Simulation summary

When CaBe2N2 (calcium beryllium nitride) (P-3m1) (compare: structure) is calculated with PBE against the same structure, the energy in PBE above the lower structure in its try's report is 86 meV per atom.

When YIr2Si2 (P4/nmm) (compare: structure) is calculated with PBE against the same structure, the energy in PBE above the lower structure in its try's report is 23 meV per atom.